When Sr2NiCuSb2 (P-6m2) is calculated with GGA-PBEsol (remark: doubtful), the c-axis Drude plasma frequency is 0.684 eV and the ρλ figure of merit for c-axis transport is 143.8 10⁻¹⁶ Ω m².
We ran GGA-PBEsol on ScTiRh (P4/nmm) (at the lattice parameters of ScTiCu) (remark: doubtful: two programs disagree under PBEsol) and found that its c-axis Drude plasma frequency is 2.936 eV and its ρλ figure of merit for c-axis transport is 10.89 10⁻¹⁶ Ω m².